DFT results

Sc2HfVO (P4/mmm), on the lattice of Sc2HfNbO by LAK → total magnetic moment per atom 0.28 μB per atom
TlNiAsBr6 (P312) by r2SCAN+U+rVV10 → total magnetic moment per atom 0.00 μB per atom